DFT results

Crystal; Symmetry; Functional; Result
Sc₂ZnZr; Imm2, No. 44; DFT-r2SCAN; "formation energy relative to the convex hull 76 meV atom⁻¹; cohesive energy of the solid 3.95 eV per atom; N(E_F) 0.97 per eV per atom; γ_band 9.16 mJ/(mol K²); crystal density 4.81 g/cm³"
YScNiCu; F-43m; DFT-r2SCAN; "formation energy relative to the convex hull 70 meV atom⁻¹; cohesive energy of the solid 4.46 eV per atom; N(E_F) 0.72 per eV per atom; γ_band 6.84 mJ/(mol K²); crystal density 5.87 g/cm³"
Ba₂O₁₀Ru₃; C2/m, No. 12; PBEsol+DMFT; electronic specific heat coefficient 37.30 mJ/(mol K²)
CaGa₂Mg; Fm3̄m, No. 225; DFT-r2SCAN; "formation energy relative to the convex hull 121 meV atom⁻¹; cohesive energy of the solid 2.70 eV per atom; N(E_F) 0.22 per eV per atom; γ_band 2.08 mJ/(mol K²); crystal density 4.00 g/cm³"